crystal, symmetry, case, theory, remark, net magnetic moment [μB per atom]
MgCoGa2, P2_1/c, -, DFT-r2SCAN, -, 0.00
La4Co3Ge8, Pmm2, -, DFT-r2SCAN, -, 0.00
SrAgAs, P6_3/mmc, -, DFT-r2SCAN, -, 0.00
La2IrPt3As4, P-4m2, -, DFT-r2SCAN, -, 0.04
Na6InCl8, Fm-3m, -, DFT-r2SCAN, -, 0.00
LaLuCu2O6, Pmn2_1, -, r2SCAN+U, -, 0.00
LiCaSi2, Pnma, -, r2SCAN+rVV10, -, 0.00
V2NiPd9, P4/mmm, -, DFT-r2SCAN, -, 0.00
neptunium dihydride (NpH2), Fm-3m, "(111)-oriented surface, 5.9 Å thick layer", PBEsol+SOC, "not the ground state; doubtful: differences from other cells or methods may come from unequal k-meshes, smearings or other settings", 1.28
EuHfGe2O7, C2, -, DFT-r2SCAN, -, 0.63
Hf4Fe7Si6, Im-3m, -, DFT-r2SCAN, -, 0.33
MoGaO3, P2_1/m, -, DFT-r2SCAN, not the ground state, 0.60
CaCu3Sn4O12, Im-3, -, DFT-r2SCAN, -, 0.15
Be7NiAl8Si8N24, P1, -, DFT-r2SCAN, the magnetic order is undecided, 0.04
tetragonal bilayer strontium ruthenate, -, (110) in-plane biaxial strain of +1%, HISS, -, 0.33
InMoO4, C2/c, -, r2SCAN+U, -, 0.00
CoF2, P42/mnm, -, r2SCAN+U, -, 0.00
LiNpSb2O8, Cmmm, -, DFT-r2SCAN, -, 0.17
bismuth arsenate (BiAsO4), P2_1/m, -, r2SCAN+rVV10, -, 0.00
MnCo, Cmmm, -, DFT (LDA), not the ground state, 0.00
gadolinium hexaboride (GdB6), Pm-3m, -, HSEsol, in its own antiferromagnetic order, 0.00
BiPtO4, P2, -, r2SCAN+rVV10, the magnetic order is undecided, 0.00
Cu2CoF6, C2/m, -, r2SCAN+U, -, 0.00
Ni2InGaO5, C2/m, -, r2SCAN+U, the magnetic order is undecided, 0.22